At the DFT-r2SCAN level, AlZn<sub>3</sub>La<sub>2</sub>Ge<sub>4</sub> (P-4m2, No. 115) shows an imaginary dielectric function ε<sub>2</sub> (interband only) at 3 eV of 19 and an imaginary dielectric function ε<sub>2</sub> (interband only) at 5 eV of 6.5. At the DFT-r2SCAN level, CoFe<sub>7</sub> (Im-3m, No. 229) shows an imaginary dielectric function ε<sub>2</sub> (interband only) at 3 eV of 15 and an imaginary dielectric function ε<sub>2</sub> (interband only) at 5 eV of 6.0. At the DFT-r2SCAN level, In<sub>2</sub>Au<sub>6</sub>Cu (P4<sub>2</sub>/mnm, No. 136) shows an imaginary dielectric function ε<sub>2</sub> (interband only) at 3 eV of 7.0 and an imaginary dielectric function ε<sub>2</sub> (interband only) at 5 eV of 4.8. At the DFT-r2SCAN level, Al<sub>2</sub>AgLa<sub>8</sub> (Immm, No. 71) shows an imaginary dielectric function ε<sub>2</sub> (interband only) at 3 eV of 8.7 and an imaginary dielectric function ε<sub>2</sub> (interband only) at 5 eV of 4.6.